First-principles data

As3LaO9 (space group C2221) / r2SCAN / vibrational frequency with the highest IR intensity 959 1/cm / integrated intensity of the strongest infrared absorption band 1226 km/mol / total integrated IR intensity 8342 km/mol / highest LO frequency of the IR-active modes 1027 1/cm
C11H13N2O2PS (space group P-1) / r2SCAN+rVV10 / average partial charge on carbon by Bader partitioning 0.25 e / average partial charge on hydrogen by Bader partitioning 0.06 e / average partial charge on phosphorus by Bader partitioning 3.26 e / average partial charge on oxygen by Bader partitioning -1.28 e / average partial charge on nitrogen by Bader partitioning -1.60 e / average partial charge on sulfur by Bader partitioning -1.05 e
CdAuF5 (space group P-1) / CAM-B3LYP / calculated Eg^dir 7.864 eV
Co2Pd3 (space group R-3m) / r2SCAN / net magnetic moment μ 0.96 μB per atom
Ag2Pd14Te9 (space group I4/m) / r2SCAN / modulus of rigidity 35 GPa / tensile modulus 94 GPa
cadmium tetraphosphide (CdP4) (space group P21/c) / r2SCAN / elastic tensor component C11 96.1 GPa / elastic tensor component C12 46.6 GPa / elastic tensor component C13 40.8 GPa / elastic tensor component C22 104 GPa / elastic tensor component C23 39.6 GPa / elastic tensor component C33 126 GPa
Fe4Ni5PtV2 (space group I4mm) / PBEsol / formation energy -0.14 eV/atom
BaO8V3 (space group P21/m) / r2SCAN+U / E_hull 0.0 meV per atom / calculated density 4.29 g/cm^3
CuNiSbS3 (space group P212121) / r2SCAN / electron Fröhlich parameter αe 0.371 / Eb (electron polaron) 6.2 meV / electron polaron mass 0.63 m_0 / dimensionless Fröhlich hole–phonon coupling constant 0.499 / hole polaron binding energy 8.2 meV / polaron mass for holes 1.0 m_0
AlFeIrTi (space group F-43m), missing titanium atom, defect formation energy minimized over growth conditions / r2SCAN with HSE06 band edges / formation energy (charge -2, Fermi level at VBM) 4.45 eV / formation energy (charge -3, Fermi level at VBM) 5.63 eV / formation energy (charge -4, Fermi level at VBM) 6.65 eV
PtTa (space group Cmcm) / PET-OMat-S (machine-learned potential) / frequency of the lowest Γ-point optical mode (negative values denote imaginary frequencies) 76.08 1/cm
Cmcm VB(010) on Fm-3m CaF2(110), fit 2 / r2SCAN+rVV10 (remark: this method failed a lab check: work of separation) / ideal work of separation (W_sep) 1.00 J m-2